Compound & Symmetry & Theory & Unit cell volume (Z = 1) [Å³] & Volume per atom [Å³] \\
\hline
Pt2AgAu & P2/m & HSE06 hybrid DFT & 64.49 & 16.12 \\